{"formula": "YVO4", "sg": "I41/amd", "case": "Mo on V's site", "xc": "DD-RSH-CAM", "remark": "further charges may be stable", "luminescence band width at room temperature for capture of a hole by the defect with charge 0 [eV]": 0.87}
{"formula": "Mg2HfO4", "sg": "C2/m", "case": "interstitial Mg", "xc": "r²SCAN with HSE06 band edges", "luminescence band width at room temperature for capture of a hole by the defect with charge +1 [eV]": 0.67}
{"formula": "SnTe3O8", "sg": "Ia-3", "case": "O vacancy, site 16c at 0.17 0.17 0.17", "xc": "r²SCAN with HSE06 band edges", "remark": "further charges may be stable", "luminescence band width at room temperature for capture of a hole by the defect with charge 0 [eV]": 0.63}
{"formula": "Ga₂Al₂As₂O₉", "sg": "Pbam", "case": "Ga-on-As antisite", "xc": "r²SCAN with HSE06 band edges", "remark": "further charges may be stable", "luminescence band width at room temperature for capture of a hole by the defect with charge -1 [eV]": 0.70}
{"formula": "CdBe₂Se₃", "sg": "Fdd2", "case": "vacancy on the Cd sublattice", "xc": "r²SCAN with HSE06 band edges", "remark": "further charges may be stable", "full width at half maximum of the emission band at room temperature for electron capture at charge -1 [eV]": 0.38}
{"formula": "Cu₂GaAlO₄", "sg": "P3̄m1", "case": "Cu-site Mg", "xc": "r²SCAN with HSE06 band edges", "luminescence band width at room temperature for capture of a hole by the defect with charge 0 [eV]": 0.36}
{"formula": "B-Ta₂O₅", "case": "Ta-site vanadium", "xc": "r²SCAN with HSE06 band edges", "remark": "further charges may be stable", "luminescence band width at room temperature for capture of a hole by the defect with charge -1 [eV]": 0.62}
{"formula": "TiSnO₄", "sg": "I4₁md", "case": "Sn-site Al", "xc": "r²SCAN with HSE06 band edges", "full width at half maximum of the emission band at room temperature for electron capture at charge 0 [eV]": 0.65}
{"formula": "ferroelectric LiTaO₃", "sg": "R3c", "case": "vacancy on the O sublattice", "xc": "r²SCAN with HSE06 band edges", "remark": "further charges may be stable", "luminescence band width at room temperature for capture of a hole by the defect with charge +1 [eV]": 0.70}
{"formula": "tetragonal SrSnO3", "sg": "I4/mcm", "case": "V on Sn's site", "xc": "r²SCAN with HSE06 band edges", "luminescence band width at room temperature for capture of a hole by the defect with charge 0 [eV]": 0.63}
{"formula": "β-CaB₄O₇", "case": "O-site N, site 4b at 0.23 0.86 0.66", "xc": "r²SCAN with HSE06 band edges", "remark": "further charges may be stable", "full width at half maximum of the emission band at room temperature for electron capture at charge 0 [eV]": 1.04}
{"formula": "MgBe₂S₃", "sg": "Cc", "case": "Mg-site Li", "xc": "r²SCAN with HSE06 band edges", "full width at half maximum of the emission band at room temperature for electron capture at charge 0 [eV]": 0.44}
{"formula": "orthorhombic Y₂TiO₅", "case": "Y-on-Ti antisite", "xc": "r²SCAN with HSE06 band edges", "full width at half maximum of the emission band at room temperature for electron capture at charge 0 [eV]": 0.71}
{"formula": "SnGeO4", "sg": "Cmmm", "case": "Sn vacancy", "xc": "r²SCAN with HSE06 band edges", "full width at half maximum of the emission band at room temperature for electron capture at charge +1 [eV]": 0.54}
{"formula": "RuAsSe", "sg": "P2₁", "case": "vacancy on the Ru sublattice, site 2a at 0.22 0.5 0.96", "xc": "r²SCAN with HSE06 band edges", "remark": "further charges may be stable", "full width at half maximum of the emission band at room temperature for electron capture at charge 0 [eV]": 0.18}
{"formula": "kyanite (Al₂SiO₅)", "case": "Si-site P, site 2i at 0.21 0.7 0.07", "xc": "r²SCAN with HSE06 band edges", "luminescence band width at room temperature for capture of a hole by the defect with charge -1 [eV]": 1.09}